At the DD-RSH-CAM level, Li on Zn's site in 8H-ZnS (P63mc) (site 2b at 1/3 2/3 0.12) (remark: further charges may be stable) shows a transition level above valence band (+1/0) of 0.46 eV, a transition level below conduction band (+1/0) of 3.64 eV, a transition level above valence band (0/-1) of 0.61 eV and a transition level below conduction band (0/-1) of 3.49 eV. Measurements on ZnS (phase not stated) find a defect level above the valence band of 150 meV (for Li, acceptor).